Q: What does r²SCAN+rVV10, for one domain at 0 K give for Mg2SeS (P-4m2)?
A: The size of the longitudinal piezoelectric coefficient d along c is 0.0 pC/N.